Task: estimate the CHGNet 0.3.0 (machine-learned potential) result for rock-salt tin selenide (space group Fm-3m).
Answer: volume of the unit cell 222.7 Å³, number of atoms in the cell 8 and volume per atom 27.84 Å³